{"formula": "BaAuGe3", "sg": "I4mm", "xc": "MACE-MPA-0 (machine-learned potential)", "unit cell volume [Å³]": 237.2, "number of formula units Z": 2}
{"formula": "Ta₄CN₃", "sg": "Pm3̄m, No. 221", "xc": "SCAN", "unit cell volume (Z = 1) [Å³]": 85.18, "volume per atom [Å³]": 10.65}